Calculated properties

We ran r²SCAN with hybrid band edges on amorphous Si2Y2O7 on GaN (remark: a learned potential made the glass) and found that its hole barrier is 1.526 eV.

We ran r²SCAN with HSE06 band edges on crystalline MoZrN2 on a-HfO2 (remark: a learned potential made the glass; doubtful) and found that its hole barrier is 4.272 eV.

When a-Ti0.6Al0.4O1.8/GaN is calculated with r²SCAN with hybrid band edges (remark: a learned potential made the glass), the hole barrier is 1.091 eV.

We ran r²SCAN with HSE06 band edges on crystalline Ta3ZrN4 on a-HfO2 (remark: a learned potential made the glass; doubtful) and found that its hole barrier is 3.351 eV.